Ba2Zn2Bi2O in P63/mmc by r2SCAN+rVV10 => formation energy relative to the convex hull 0.0 meV per atom, crystal binding energy relative to isolated atoms 3.49 eV atom⁻¹, crystal density 7.29 g cm⁻³, ΔEf with SOC -1.221 eV atom⁻¹
BaCa2O6Sr3 in C2/m by r2SCAN (remark: doubtful) => conduction-band effective mass 0.54 m0
calcium pyrovanadate in P-1 by r2SCAN => highest Γ-point phonon frequency without LO–TO splitting 945 cm^-1, absolute Raman efficiency of the dominant line in the 120–400 cm⁻¹ window 107.2 10⁻⁹ per cm and steradian, area of the most intense Raman band in the 120–400 cm⁻¹ range as a percentage of the full-spectrum area 9 %, total Raman dS/dΩ (non-LO modes, 120–400 cm⁻¹) 482.3 10⁻⁹ per cm and steradian
I6InNa2Tl3 in C2/m by r2SCAN+rVV10 => average Bader volume of Na 10.6 Å³, average Bader volume of Tl 33.6 Å³, average Bader volume of In 31.1 Å³, average Bader volume of I 51.9 Å³